DFT results

Q: What does hybrid DFT (HSE06) give for MgCd<sub>2</sub>ZnS<sub>4</sub> [R3m, rhombohedral]?
A: The volume of the unit cell (hexagonal axes, 24 atoms) is 561.1 Å³.

Q: What does DFT (PBEsol) give for VW<sub>2</sub>CN<sub>2</sub> [Amm2, orthorhombic]?
A: The cell volume V is 115.8 Å³ and the number of atoms in the cell is 12.

Task: estimate the DFT (r2SCAN) result for Ca<sub>4</sub>Pt<sub>3</sub> [R-3m, rhombohedral].
Answer: cell volume V (hexagonal axes, 21 atoms) 499.1 Å³ and volume per atom 23.77 Å³

Q: What does MACE-MPA-0 (machine-learned potential) give for Si3CO8 [C2]?
A: The unit cell volume (24 atoms) is 296.0 Å³.

Task: estimate the DFT (PBEsol) result for Sr<sub>3</sub>Zn<sub>2</sub>P<sub>4</sub> [C2/m, monoclinic].
Answer: unit cell volume 397.8 Å³ and number of atoms in the cell 18

Task: estimate the PET-OMat-S (machine-learned potential) result for Ni<sub>5</sub>GaAs [P4/mmm, tetragonal].
Answer: unit-cell volume (Z = 1) 85.78 Å³ and volume per atom 12.25 Å³

Q: What does rev-vdW-DF2 give for Ge2SbScO5 [P3m1]?
A: The unit-cell volume (9 atoms) is 132.8 Å³.

Task: estimate the DFT (r2SCAN) result for Ba2C6O [P-3m1].
Answer: conventional cell volume 129.2 Å³, number of formula units Z 1 and volume per atom 14.36 Å³

Q: What does DFT (LDA) give for In3GaTe4 [I-42m]?
A: The cell volume V is 455.3 Å³, the number of atoms in the cell is 16 and the volume per atom is 28.46 Å³.

Q: What does DFT (PBE) give for Ag<sub>4</sub>PdNiSn<sub>2</sub> [P-4m2, tetragonal]?
A: The unit-cell volume (Z = 1) is 144.5 Å³.

Q: What does DFT (PBEsol) give for Au2InSb [P4/mmm]?
A: The unit-cell volume (Z = 1) is 83.36 Å³.

Q: What does DFT (PBEsol) give for Cs<sub>2</sub>HgCl<sub>4</sub> [P2<sub>1</sub>, monoclinic]?
A: The volume of the conventional unit cell is 500.5 Å³, the number of atoms in the cell is 14 and the volume per atom is 35.75 Å³.

Task: estimate the SevenNet-0+D3(BJ) (machine-learned potential) result for C<sub>5</sub>BCl<sub>2</sub>MnO<sub>5</sub> [Fdd2, orthorhombic].
Answer: cell volume 1928 Å³ and number of formula units Z 8

Q: What does PET-MAD-S 1.6 (machine-learned potential) give for In<sub>4</sub>GaYN<sub>6</sub> [Cm, monoclinic]?
A: The unit cell volume is 365.5 Å³ and the number of formula units Z is 2.

Task: estimate the DFT (PBEsol) result for half-Heusler TiCoSb [F-43m, cubic].
Answer: unit cell volume (Z = 4) 196.8 Å³

Task: estimate the optB86b-vdW result for Ru<sub>4</sub>Pd<sub>4</sub>SbAs<sub>3</sub> [P-43m, cubic].
Answer: unit cell volume (12 atoms) 199.5 Å³

Task: estimate the DFT (PBE) result for Cs<sub>5</sub>GdS<sub>4</sub> [P-42<sub>1</sub>c, tetragonal].
Answer: conventional cell volume 1014 Å³ and number of atoms in the cell 20

Task: estimate the PET-OMAD-S (machine-learned potential) result for In<sub>4</sub>PAs<sub>3</sub> [Pm, monoclinic].
Answer: unit cell volume 220.1 Å³ and number of formula units Z 1

Q: What does PET-OMat-S (machine-learned potential) give for KCuSe [P6<sub>3</sub>/mmc, hexagonal]?
A: The unit cell volume (Z = 2) is 148.1 Å³.

Task: estimate the r2SCAN+SOC result for Ag8In3Sn [R3m].
Answer: unit cell volume (hexagonal axes) 723.2 Å³, number of atoms in the cell 36 and volume per atom 20.09 Å³

Task: estimate the DFT (r2SCAN) result for UHf<sub>2</sub>C<sub>3</sub> [P-3m1, trigonal].
Answer: cell volume 80.88 Å³ and number of formula units Z 1

Q: What does DFT (r2SCAN) give for Hf<sub>4</sub>Ta<sub>5</sub>C<sub>5</sub>N<sub>4</sub> [I4/mmm, tetragonal]?
A: The unit-cell volume (36 atoms) is 409.0 Å³ and the volume per atom is 11.36 Å³.

Q: What does r2SCAN+rVV10 give for Cd(PF6)Cl [P1]?
A: The conventional cell volume (Z = 1) is 126.3 Å³.

Q: What does DFT (PBEsol) give for ordered CdS<sub>0.5</sub>Te<sub>0.5</sub> [R-3m, rhombohedral]?
A: The cell volume (hexagonal axes) is 280.1 Å³ and the number of atoms in the cell is 12.

Task: estimate the DFT (PBEsol) result for Au5Ag [P4/mmm].
Answer: cell volume (6 atoms) 101.6 Å³

Task: estimate the DFT (r2SCAN) result for YSc<sub>2</sub>Ga<sub>2</sub>N<sub>5</sub> [R3m, rhombohedral].
Answer: unit cell volume (hexagonal axes) 337.5 Å³ and number of atoms in the cell 30

Q: What does PET-OMat-S (machine-learned potential) give for Li<sub>2</sub>Al<sub>2</sub>SiGe<sub>3</sub>O<sub>12</sub> [P1, triclinic]?
A: The unit cell volume is 215.7 Å³ and the number of formula units Z is 1.

Q: What does DFT (r2SCAN) give for TiWB<sub>2</sub> [I4<sub>1</sub>md, tetragonal]?
A: The volume of the unit cell is 163.8 Å³, the number of formula units Z is 4 and the volume per atom is 10.24 Å³.

Task: estimate the DFT (r2SCAN) result for LaY2O4I [P4/mmm].
Answer: unit cell volume (8 atoms) 153.5 Å³

Q: What does DFT (PBEsol) give for Mn<sub>2</sub>Fe [C2/c, monoclinic]?
A: The unit cell volume (12 atoms) is 122.8 Å³.

Q: What does DFT (PBEsol) give for BaCu2Si [R3m]?
A: The unit cell volume (hexagonal axes, 12 atoms) is 251.5 Å³ and the volume per atom is 20.95 Å³.

Q: What does HSEsol give for Ag<sub>3</sub>VO<sub>4</sub> [P2<sub>1</sub>/c, monoclinic]?
A: The unit cell volume is 474.2 Å³ and the number of formula units Z is 4.